DFT results

* rhombohedral Li3BeTeCl3 (space group R3m): r2SCAN+rVV10 magnetic moment 0.00 μB/formula unit
* Ga2S3 (space group P-3m1): HSE06+D3 magnetic moment 0.00 μB/formula unit